First-principles data

Calculations on tetragonal Ta-Mn-Al compound Ta₄Mn₅Al in #123 with r2SCAN yield a net spin moment (with spin-orbit coupling) of 5.68 μB per formula unit.
With r2SCAN, we obtain for α-dysprosium sesquisulfide (calculated at 300 K) a lattice thermal conductivity of 2.5 W/(m K), an isotopically pure lattice thermal conductivity of 2.5 W/(m K), a lattice thermal conductivity in 100 nm grains of 1.9 W/(m K), a lattice thermal diffusivity of 1.4 mm²/s, an isochoric heat capacity of 1.79 MJ/(m³ K) and a heat capacity weighted anharmonic linewidth percent of frequency of 2.2.
Calculations on TiSi₂(111) [Fddd] on an In(101) [I4/mmm] substrate with r2SCAN+rVV10 yield a work of separation of 1.19 J/m², a shortest distance across of 2.67 Å and a contact potential of 0.574 eV.
With DD-r2SCANH with spin-orbit coupling, we obtain for tetragonal Ac₃SiN₄F in #140 an excess of the least direct gap over the band gap by DD-r2SCANH of 0.04 eV.
Calculations on rhombohedral Sr-Ca-Al compound Sr₃Ca₂Al₉ in #166 with r2SCAN yield an elastic constant (C11) of 99.6 GPa, an elastic constant (C12) of 24.9 GPa, an elastic constant (C13) of 21.8 GPa, an elastic constant (C33) of 102 GPa, an elastic constant (C44) of 35.5 GPa and an elastic constant (C14) of 6.0 GPa.
Calculations on rhombohedral In₂Al₃As₄P in #160 with PBEsol yield a lowest optical phonon at the zone centre (negative if imaginary) of 34.93 cm⁻¹.
Calculations on the (112̄0) facet of rhombohedral indium molybdenum oxide (In₆MoO₁₂) in #148 (In-terminated, with O, O, In and O beneath, from the bulk band edges) with HSE06 yield a surface electron affinity of 3.1 eV.
With r2SCAN, we obtain for tetragonal Mn-Fe-Co compound MnFe₂Co₃ in #123 an electrons per atom (filled shells, Mn 3d) of 5.8, a band centre from the Fermi level (filled shells, Mn 3d) of -2.00 eV, an electrons per atom (filled shells, Fe 3d) of 6.7, a band centre from the Fermi level (filled shells, Fe 3d) of -3.07 eV, an electrons per atom (filled shells, Co 3d) of 7.8 and a band centre from the Fermi level (filled shells, Co 3d) of -2.27 eV.